DFT results

crystal  symmetry  system  functional  result
Ba₃RhPd  P2₁/m  -  DFT-r2SCAN  product of resistivity and electron mean free path along the least favourable axis 45.1 ×10⁻¹⁶ Ω m²; current spin polarization 12 %
(100)-oriented Al₂BP₂As surface  I-4m2  5.5 Å thick film  PET-OMAD-S+D3(BJ) (machine-learned potential)  E_surf 1.26 J m-2
RbAuO₂  C2/m  in the KAuO₂ lattice  HSE06+BSE  exciton binding energy (lowest direct state) 1.895 eV
Cu₃Zn  I4/mmm  gallium-for-zinc substitution (Ga_Zn), 1-in-9 replacement  DFT-PBEsol  substitution energy -0.19 eV
PbGe(PO4)2  C2/c  electrons  r²SCAN + spin-orbit coupling  Seebeck coefficient α for a doping density of 1e+18/cm³ at room temperature -478 μV K⁻¹; Seebeck coefficient α for a doping density of 1e+19/cm³ at room temperature -283 μV K⁻¹; Seebeck coefficient α for a doping density of 1e+20/cm³ at room temperature -113 μV K⁻¹; Seebeck coefficient α for a doping density of 1e+21/cm³ at room temperature -21 μV K⁻¹
C16H15N  P21  -  r²SCAN+rVV10  average volume of carbon atoms by Bader partitioning 10.9 Å3; average volume of hydrogen atoms by Bader partitioning 6.7 Å3; average volume of nitrogen atoms by Bader partitioning 13.4 Å3
K₃ReO₄  I-42m  -  DFT-r2SCAN  average volume of potassium atoms by Bader partitioning 19.8 Å3; average volume of rhenium atoms by Bader partitioning 19.3 Å3; average volume of oxygen atoms by Bader partitioning 17.2 Å3
AgPtAuF₆  P-31c  -  DFT-r2SCAN  distance between the nearest platinum and fluorine atoms 1.96 angstrom; distance between the nearest silver and fluorine atoms 2.46 angstrom; distance between the nearest gold and fluorine atoms 2.46 angstrom
(11-20)-oriented ScAuIn surface  P6₃/mmc  9.5 Å thick film  DFT-PBEsol  calculated band gap 0.00 eV
(10-10)-oriented La₄AgZn₂Al surface  R-3m  7.6 Å thick film  PET-MAD-S 1.6 (machine-learned potential)  E_surf 0.93 J m-2
K2CuNbSe4  Fddd  electrons  r²SCAN + spin-orbit coupling  Seebeck coefficient α for a doping density of 1e+18/cm³ at 900 K -731 μV K⁻¹; Seebeck coefficient α for a doping density of 1e+19/cm³ at 900 K -533 μV K⁻¹; Seebeck coefficient α for a doping density of 1e+20/cm³ at 900 K -335 μV K⁻¹; Seebeck coefficient α for a doping density of 1e+21/cm³ at 900 K -144 μV K⁻¹
lithium titanium pyrophosphate (LiTiP₂O₇)  P2₁  -  r²SCAN+U shifted to the HSE06 gap  static index of refraction (electronic only) 1.64; ion-clamped dielectric constant 2.70; refractive index at a wavelength of 589 nm 1.66; optical anisotropy Δn in the long-wavelength limit 0.029; birefringence Δn at 589 nm 0.032; Abbe number (νd) 49